GaNiLi₃ in R3m by DFT-r2SCAN → net magnetic moment 0.00 μB per formula unit
MgRbSiSe₃ in Cm by r2SCAN+rVV10 → M_tot 0.00 μB per formula unit
NiYSi in P6₃/mmc by DFT-r2SCAN → magnetic moment 0.00 μB/formula unit
Ga₈In₉Cu₁₈TlO₃₆ in P-3m1 by DFT-r2SCAN → M_tot 0.00 μB per formula unit
Heusler InPd₂Sc by DFT-r2SCAN → total magnetic moment 0.00 μB/formula unit
PtRuCs₄F₁₂ in P-3m1 by HSE06+D3(BJ) (remark: another spin order may be lower) → total magnetic moment per formula unit 2.00 μ_B
PtCoW₂Nb₄ in R-3m by DFT-PBEsol (remark: another spin order may be lower) → total spin moment 1.04 μB/formula unit
AlAg₂LaTe₄ in I-42m by DFT-r2SCAN → net moment 0.00 μB/formula unit
Fe3V3AsTe3 in R3m by DFT-r2SCAN → M_tot 0.00 μB per formula unit
MoFe₂O₆ in I4₁md by r2SCAN+U → total spin moment per formula unit 0.00 μB
CH₃PCl₃ in P1 by DFT-r2SCAN → net moment 0.00 μB/formula unit
AgCe₂O₂S₂ in P-3m1 by DFT-r2SCAN → magnetic moment 1.00 μB per formula unit
AlKTe₂ in I-42d by r2SCAN+rVV10 → net magnetic moment 0.00 μB/formula unit
strontium chromium rhenium oxide in Fm-3m by LDA (VWN) (remark: doubtful) → total spin moment 1.00 μB/formula unit
KRbReBr6 in F-43m by LDA (VWN) (remark: not the ground state) → net magnetic moment 3.00 μB/formula unit
V₂MgLuO₆ in P2₁ by r2SCAN+U (remark: the magnetic order is undecided) → total spin moment 3.0 μB/formula unit